- TaFeSi in Pnma, #62: r2SCAN+SOC orbital moments (spins along b, Fe) 0.117 μB, orbital moments (spins along c, Fe) 0.100 μB